DFT results

PBEsol+DMFT at 600 K, paramagnetic gives Co₃Ca₅Si₄O₁₆ (space group P1̄) a largest instantaneous local magnetic moment along one axis from DMFT of 2.92 μ_B, a largest screened local moment along one axis from paramagnetic DMFT of 2.90 μ_B and a paramagnetic DFT+DMFT gap of 4.78 eV. r²SCAN predicts that InPtAu₂ (space group P4/mmm) has a mean Bader atomic volume of gold of 18.3 Å^3, a mean Bader atomic volume of platinum of 19.0 Å^3 and a mean Bader atomic volume of indium of 14.3 Å^3. r²SCAN gives ZnLa₂O₂ (space group I4/mmm) an EFG tensor eigenvalue Vzz for La of 5.00 ×10²¹ V/m², an EFG asymmetry parameter η at the La site of 0.00, a La quadrupolar coupling magnitude of 24.9 MHz, a highest nuclear quadrupole resonance frequency of lanthanum of 5.33 MHz, an EFG tensor eigenvalue Vzz for Zn of 11.3 ×10²¹ V/m² and an EFG asymmetry parameter η at the Zn site of 0.00. r²SCAN+U predicts that CrCoCu₂O₄ (space group P3̄m1) has an elastic shear modulus of 69.0 GPa, a Young's modulus of elasticity of 184 GPa, a Poisson's coefficient ν of 0.33, a density ρ of 6.07 g/cm^3, a bulk modulus B of 170 GPa and a universal anisotropy index A^U of 2.1. r²SCAN+rVV10 gives ZrSbS₄ (space group C2/m) a R(450 nm) of 24 %, a R(550 nm) of 36 %, a R(633 nm) of 32 % and a R(650 nm) of 31 %. r²SCAN+U shifted to the HSE06 gap predicts that FeAmTeO6 (space group P-31c) has a refractive index at 589 nm (E ⊥ c) of 2.07 and a refractive index n in the crystallographic c direction at λ = 589 nm of 2.06. HSE predicts that GaAl₃Fe₂ (space group C2) has a volume per atom of 12.4 Å^3/atom. r²SCAN+rVV10 gives CrSeS (space group P21/m) a magnetization M of 0.75 μ_B/atom.